Task: estimate the r2SCAN result for TcBe8Al3 (P3m1).
Answer: ε1 at 633 nm 8.2 and imaginary part of the dielectric function at 633 nm 24

Task: estimate the r2SCAN result for tetragonal Zn2CuPd6 (No. 136).
Answer: ε1 at 633 nm -7.4 and imaginary part of the dielectric function at 633 nm 19

Task: estimate the r2SCAN result for tetragonal Co3Fe5 (No. 139).
Answer: ε1 at 633 nm -0.53 and imaginary part of the dielectric function at 633 nm 20

Q: What does r2SCAN give for monoclinic SnIr4Mg5 (No. 12)?
A: The ε1 at 633 nm is -7.4 and the imaginary part of the dielectric function at 633 nm is 17.